PbSnMgTe3 (space group Imm2), +3% biaxial strain in the (100) plane, other dimensions held
functional: SCAN0
calculated smallest direct gap: 1.908 eV

AuSb2Se (space group Pmmm)
functional: r2SCAN
states at the Fermi level per eV per atom of its element (Au 5d): 0.11
states at the Fermi level per eV per atom of its element (Sb 5s): 0.028
states at the Fermi level per eV per atom of its element (Sb 5p): 0.53
states at the Fermi level per eV per atom of its element (Se 4p): 0.16

OsThSi3 (space group I4mm)
functional: r2SCAN
elastic constant (C11): 257 GPa
elastic constant (C12): 69.7 GPa
elastic constant (C13): 92.8 GPa
elastic constant (C33): 249 GPa
elastic constant (C44): 65.2 GPa
elastic constant (C66): 77.3 GPa

PtHg (space group P4/mmm)
functional: r2SCAN
nearest neighbours (Pt–Hg): 2.88 Å

MnKTe2 (space group I-4m2)
functional: r2SCAN+rVV10
colour CIELAB (L*): 43
colour CIELAB (a*): -10
colour CIELAB (b*): -16
colour CIELAB (C*): 19

C12H12O7 (space group P-1)
functional: HSE06
calculated band gap: 4.13 eV

BeZn3Se4 (space group P-43m), Li at the Zn position
functional: r2SCAN with HSE06 band edges
remark: further charges may be stable
unpaired electrons (charge 0): 1
unpaired electrons (charge -1): 0.00

SnMgAg2Se4 (space group I-4), Sn vacancy
functional: r2SCAN+rVV10 with HSE06 band edges
remark: further charges may be stable
zero phonon line (hole capture at charge -1): 0.82 eV
relaxation energy (hole capture at charge -1): 0.13 eV
emission peak if radiative (hole capture at charge -1): 0.69 eV
emission width at 300 K (hole capture at charge -1): 0.19 eV

Fe17Dy2C3 (space group R-3m)
functional: r2SCAN
mean Bader charge (Dy): 1.68 e
mean Bader charge (Fe): 0.05 e
mean Bader charge (C): -1.42 e

CrIn2LiF6 (space group Fm-3m)
functional: r2SCAN+U
energy above hull: 61 meV/atom
density: 4.86 g/cm³

Pd2ZnCdSm4O12 (space group P-1)
functional: HSE06
remark: 4f levels left out
calculated band gap: 2.73 eV

VTiHfSe6 (space group Cm), +3% [010] uniaxial strain
functional: r2SCAN+D3(BJ)
magnetic moment: 0.14 μB per atom